crystal & space group & method & electronic band gap at the r2SCAN level without SOC [eV] \\
\hline
InRhF6 & C2/m & r2SCAN & 2.18 \\
C13H14Cl2N4OZn & P2/c & r2SCAN & 3.66 \\
ordered CsI0.75Br0.25 & Cmmm & r2SCAN & 4.53 \\
Na6MoBr12 & R-3 & r2SCAN & 0.89 \\
C6H7NS & P-1 & r2SCAN & 2.48 \\
KLiB2Br8 & R-3 & r2SCAN & 5.14 \\
NaAgMgF4 & Imma & r2SCAN & 2.66 \\
Rb4SrF6 & R-3c & r2SCAN & 6.62 \\
NaAg2Br2Cl & Cmc21 & r2SCAN & 2.38 \\
LuGeO3Cl & C2/m & r2SCAN & 4.76 \\
ordered CuInTe0.5S1.5 & C2 & r2SCAN & 0.33 \\
K2TlLaBr6 & R3 & r2SCAN & 3.89 \\
ZnSnP2O7 & P-1 & r2SCAN & 4.13 \\
Cs2RbNbBr8 & P2/m & r2SCAN & 0.49 \\
Cd(PF6)Cl & P1 & r2SCAN & 4.03 \\
C10H18O2 & C2 & r2SCAN & 5.04 \\
Ba3GeSe5 & Pnma & r2SCAN & 1.83 \\
KBiBeF6 & P21/m & r2SCAN & 6.02 \\
C6H17Ag2N3O5S2 & P2_1 & r2SCAN & 2.57 \\
CsNaTlAs & Imm2 & r2SCAN & 0.20 \\
anorthite (CaAl2Si2O8) & P-1 & r2SCAN & 5.61 \\
CsTl2ZnF5 & I4/mcm & r2SCAN & 3.45 \\
CsLu5Se8 & C2/m & r2SCAN & 1.94 \\
Na3Sc2IrO6 & C2/m & r2SCAN & 2.79 \\